Computed values

Task: estimate the CHGNet 0.3.0 (machine-learned potential) result for Ta₂NbW₂C₅ (R3̄m, #166).
Answer: volume of the conventional unit cell (hexagonal axes, Z = 3) 331.2 Å³

Q: What does r²SCAN give for Hf₃Pd₂ (I4/mmm, #139)?
A: The unit cell volume is 190.9 Å³ and the number of formula units Z is 2.

Q: What does PET-OMat-S (machine-learned potential) give for SrFeO2 (P4/mmm)?
A: The cell volume V (Z = 1) is 57.69 Å³.

Task: estimate the GGA-PBEsol result for CaCd (Fd3̄m, #227).
Answer: unit cell volume 391.6 Å³, number of formula units Z 8 and volume per atom 24.48 Å³